Computed values

BaHf2CuP4 (space group Cmcm, no. 63) by r²SCAN → resistivity times mean free path along worst axis 61.4 ×10⁻¹⁶ Ω m²